DFT results

barium copper tin sulfide in P3<sub>1</sub>21, no. 152 / r²SCAN / strongest infrared line 201 cm-1 / strongest infrared line's intensity 226 km/mol / total infrared intensity 1753 km/mol / highest polar longitudinal frequency 365 cm-1
hexaboron monoxide in Cmcm, no. 63 / r²SCAN / strongest infrared line 1043 cm-1 / strongest infrared line's intensity 758 km/mol / total infrared intensity 1966 km/mol / highest polar longitudinal frequency 1152 cm-1
Ba<sub>2</sub>GeSe<sub>2</sub>Te<sub>2</sub> in P2<sub>1</sub>/m, no. 11 / r²SCAN+rVV10 and r²SCAN / strongest infrared line 239 cm-1 / strongest infrared line's intensity 212 km/mol / total infrared intensity 1011 km/mol / highest polar longitudinal frequency 281 cm-1
alpha-vanadia / r²SCAN+rVV10 and r²SCAN / strongest infrared line 500 cm-1 / strongest infrared line's intensity 4128 km/mol / total infrared intensity 12110 km/mol / highest polar longitudinal frequency 1104 cm-1